First-principles data

LiI [#225], at 2 GPa by GW (G0W0 from PBE) -> calculated smallest valence-to-conduction band gap at the same k-point 6.261 eV [observed: LiI (NaCl structure, Fm-3m) at ambient pressure: band gap 6.1 eV]
2H-SnS2, -1% biaxial strain in the (0001) plane by PBE0@PBE -> calculated smallest valence-to-conduction band gap at the same k-point 3.402 eV [observed: unstrained SnS2 (CdI2 type, P-3m1): smallest direct gap 2.88 eV (single crystal, forbidden direct transitions, optical absorption)]
2H-SiC [#186] by PBE0 -> calculated smallest valence-to-conduction band gap at the same k-point 5.810 eV [observed: SiC (cubic, F-43m): smallest direct gap 6.0 eV (300 K)]
rhombohedral Al4C3 [#166] by mBJ -> calculated smallest valence-to-conduction band gap at the same k-point 2.705 eV